[HSE] Al2In3Hf3 (P-62m, #189): cell volume (8 atoms) = 164.8 Å³
[GGA-PBEsol] IrAgCo (Imm2, #44): cell volume = 84.05 Å³, number of formula units Z = 2
[r2SCAN+rVV10] SnAlAsO4 (Pmc21, #26): cell volume (Z = 4) = 367.1 Å³, volume per atom = 13.11 Å³
[GGA-PBEsol] In8Cu2AuCo (I4/mmm, #139): cell volume (Z = 2) = 497.9 Å³, volume per atom = 20.74 Å³
[r2SCAN+rVV10] Pr2KTe3 (P-3m1, #164): cell volume (6 atoms) = 213.0 Å³
[GGA-PBEsol] Nb4SeS3 (P-6m2): cell volume = 126.0 Å³, number of atoms in the cell = 8, volume per atom = 15.74 Å³
[GGA-PBEsol] NbLaMg2O6 (Fm-3m, #225): cell volume (40 atoms) = 608.9 Å³, volume per atom = 15.22 Å³
[GGA-PBEsol] rutile HfO2 (P42/mnm): cell volume = 74.39 Å³, number of formula units Z = 2
[r²SCAN] SnAgAu2 (P-6m2, #187): cell volume (Z = 1) = 86.86 Å³
[GGA-PBEsol] PbNa2O2 (P212121, #19): cell volume = 333.7 Å³, number of formula units Z = 4, volume per atom = 16.68 Å³
[r²SCAN] ZrNF (F-43m, #216): cell volume (Z = 4) = 139.1 Å³
[r2SCAN+D4] orthorhombic ZnGeN2: cell volume = 180.8 Å³, number of formula units Z = 4, volume per atom = 11.30 Å³
[r2SCAN+rVV10] Cd(NH3)4C2O4 (P-1, #2): cell volume (Z = 1) = 201.2 Å³
[GGA-PBEsol] In3Pt2PdU3 (P-6, #174): cell volume (Z = 1) = 188.4 Å³
[EAM (force field)] Al10CuTa (R-3, #148) (remark: doubtful: it relaxed to a cell whose proportions differ from the given one's by over 8%): cell volume (hexagonal axes, Z = 3) = 591.6 Å³, volume per atom = 16.43 Å³
[r2SCAN+D3(BJ)] IrPt2S6 (C2/m): cell volume = 343.3 Å³, number of atoms in the cell = 18
[GGA-PBEsol] Ta2Li16N8O (R-3, #148): cell volume (hexagonal axes) = 787.4 Å³, number of atoms in the cell = 81, volume per atom = 9.722 Å³
[r²SCAN] MgPdC (P42/mmc): cell volume (6 atoms) = 85.08 Å³
[r2SCAN+D3(BJ)] Zn3LaO4 (Pm-3n, #223): cell volume (16 atoms) = 199.1 Å³
[GGA-PBEsol] Cd3MgS4 (Cm): cell volume = 387.6 Å³, number of formula units Z = 2, volume per atom = 24.23 Å³
[GGA-PBEsol] GeSi5N8 (F-43m, #216): cell volume = 478.5 Å³, number of formula units Z = 4
[rev-vdW-DF2] TaTiC2 (R3m, #160): cell volume (hexagonal axes, 12 atoms) = 162.3 Å³, volume per atom = 13.52 Å³
[DFT-LDA] Bi2TeI (R-3m, #166): cell volume (hexagonal axes, Z = 6) = 857.5 Å³, volume per atom = 35.73 Å³
[GGA-PBEsol] InNaLi2Cl6 (R3, #146): cell volume (hexagonal axes, 30 atoms) = 649.8 Å³